Simulation summary

At the HSE06 with spin–orbit coupling level, GaSb/Cd0.9375Zn0.0625Se, (110) orientation, at the in-plane lattice constant of GaSb shows a valence band offset Ev(GaSb) − Ev(Zn0.0625Cd0.9375Se) of 1.476 eV, a computed band gap of GaSb of 0.593 eV and a computed band gap of Cd0.9375Zn0.0625Se of 1.394 eV.